DFT results

Gd3FeIn in Pm-3m | GGA-PBEsol | net magnetic moment μ 4.21 μB per atom
Br₅IInNa₂Y in P1, No. 1 | GGA-PBEsol | E_f -1.57 eV/atom